Simulation summary

Formula  Symmetry  Method  Calculated Eg (direct) [eV]  Calculated band-gap energy (incl. SOC) [eV]  Calculated min. direct gap (incl. SOC) [eV]
monoclinic C8H12HgN2S2  C2/c, #15  HSE06  3.16  3.16  3.19